Crystal & Symmetry & System & Theory & Result & experiment \\
\hline
Ru$_{2}$HoB$_{2}$ & Fddd, #70 & - & r2SCAN, harmonic & upper-to-lower edge frequency ratio of the lowest phonon band gap (r2SCAN, 1 if no gap) 1.08; ZPVE (r²SCAN) 57.7 meV atom⁻¹; vibrational entropy S$_{vib}$ at 298 K (r2SCAN) 127.5 J/(mol K) & - \\
TiHg2 & P-3m1 & - & r2SCAN, harmonic & upper-to-lower edge frequency ratio of the lowest phonon band gap (r2SCAN, 1 if no gap) 1; ZPVE (r²SCAN) 18.7 meV atom⁻¹; vibrational entropy S$_{vib}$ at 298 K (r2SCAN) 142.8 J/(mol K) & - \\
GaInAg$_{2}$Te$_{2}$Se$_{2}$ & C2, #5 & - & r2SCAN+rVV10, harmonic & upper-to-lower edge frequency ratio of the lowest phonon band gap (r2SCAN, 1 if no gap) 1.05; ZPVE (r²SCAN) 22.1 meV atom⁻¹; vibrational entropy S$_{vib}$ at 298 K (r2SCAN) 357.6 J/(mol K) & - \\
Fe$_{16}$MnTi$_{7}$Si$_{8}$ & Fm-3m, #225 & - & r2SCAN, harmonic & upper-to-lower edge frequency ratio of the lowest phonon band gap (r2SCAN, 1 if no gap) 1; ZPVE (r²SCAN) 54.2 meV atom⁻¹; vibrational entropy S$_{vib}$ at 298 K (r2SCAN) 621 J/(mol K) & - \\
Ba2AuSb & Fm-3m & - & r2SCAN+rVV10, harmonic & upper-to-lower edge frequency ratio of the lowest phonon band gap (r2SCAN, 1 if no gap) 1; ZPVE (r²SCAN) 12.7 meV atom⁻¹; vibrational entropy S$_{vib}$ at 298 K (r2SCAN) 221.2 J/(mol K) & - \\
Co2P & Pnma & - & r2SCAN, harmonic & upper-to-lower edge frequency ratio of the lowest phonon band gap (r2SCAN, 1 if no gap) 1.04; ZPVE (r²SCAN) 49.0 meV atom⁻¹; vibrational entropy S$_{vib}$ at 298 K (r2SCAN) 69.9 J/(mol K); volumetric heat capacity at 298 K in the harmonic approximation (r2SCAN) 3.36 MJ/(m³·K) & standard entropy 77.4 J/(mol K) (rhomb, 298 K) \\
ZnH2 & I-42d & - & r2SCAN, harmonic & upper-to-lower edge frequency ratio of the lowest phonon band gap (r2SCAN, 1 if no gap) 2.09; ZPVE (r²SCAN) 140.7 meV atom⁻¹; vibrational entropy S$_{vib}$ at 298 K (r2SCAN) 51.6 J/(mol K) & - \\
Al$_{6}$Ba$_{5}$O$_{14}$ & Cmc2$_{1}$, #36 & - & r2SCAN, harmonic & upper-to-lower edge frequency ratio of the lowest phonon band gap (r2SCAN, 1 if no gap) 1.06; ZPVE (r²SCAN) 69.9 meV atom⁻¹; vibrational entropy S$_{vib}$ at 298 K (r2SCAN) 508 J/(mol K) & - \\
La$_{2}$Sr$_{29}$O$_{32}$ & Cmmm, #65 & - & r2SCAN, harmonic & upper-to-lower edge frequency ratio of the lowest phonon band gap (r2SCAN, 1 if no gap) 1; ZPVE (r²SCAN) 41.6 meV atom⁻¹; vibrational entropy S$_{vib}$ at 298 K (r2SCAN) 1726 J/(mol K) & - \\
zinc-blende GaP & F-43m & - & r2SCAN, harmonic & upper-to-lower edge frequency ratio of the lowest phonon band gap (r2SCAN, 1 if no gap) 1.31; ZPVE (r²SCAN) 46.7 meV atom⁻¹; vibrational entropy S$_{vib}$ at 298 K (r2SCAN) 51.0 J/(mol K) & standard entropy 12.5 cal/(mol K) (298 K) \\
Ag2GaAlO4 & P-3m1 & - & r2SCAN, harmonic & upper-to-lower edge frequency ratio of the lowest phonon band gap (r2SCAN, 1 if no gap) 1; ZPVE (r²SCAN) 66.2 meV atom⁻¹; vibrational entropy S$_{vib}$ at 298 K (r2SCAN) 158.4 J/(mol K) & - \\
NiAs-type TiSb & - & - & r2SCAN, harmonic & upper-to-lower edge frequency ratio of the lowest phonon band gap (r2SCAN, 1 if no gap) 1.25; ZPVE (r²SCAN) 30.6 meV atom⁻¹; vibrational entropy S$_{vib}$ at 298 K (r2SCAN) 67.8 J/(mol K) & - \\
LiCaAl3N4 & I41/a & element: Ca & r2SCAN, harmonic & upper-to-lower edge frequency ratio of the lowest phonon band gap (r2SCAN, 1 if no gap) 1; ZPVE (r²SCAN) 85.7 meV atom⁻¹; vibrational entropy S$_{vib}$ at 298 K (r2SCAN) 121.5 J/(mol K); Ca phonon band center from r2SCAN 181 1/cm; Ca-sublattice mean force constant at the r2SCAN level 98 N/m; 1D u$_{rms}$(Ca) at 0 K (r2SCAN) 0.0548 Å & - \\
AcTe$_{3}$ & Cmcm, #63 & - & r2SCAN+rVV10, harmonic & upper-to-lower edge frequency ratio of the lowest phonon band gap (r2SCAN, 1 if no gap) 1; ZPVE (r²SCAN) 16.6 meV atom⁻¹; vibrational entropy S$_{vib}$ at 298 K (r2SCAN) 190.4 J/(mol K) & - \\
Pd$_{20}$Pm$_{3}$P$_{6}$ & Fm-3m, #225 & - & r2SCAN, harmonic & upper-to-lower edge frequency ratio of the lowest phonon band gap (r2SCAN, 1 if no gap) 1.32; ZPVE (r²SCAN) 27.9 meV atom⁻¹; vibrational entropy S$_{vib}$ at 298 K (r2SCAN) 1096 J/(mol K) & - \\
rock-salt HfN & - & - & r2SCAN+rVV10, harmonic & upper-to-lower edge frequency ratio of the lowest phonon band gap (r2SCAN, 1 if no gap) 2.73; ZPVE (r²SCAN) 59.2 meV atom⁻¹; vibrational entropy S$_{vib}$ at 298 K (r2SCAN) 45.8 J/(mol K) & standard entropy 45 J/(mol K) (298 K) \\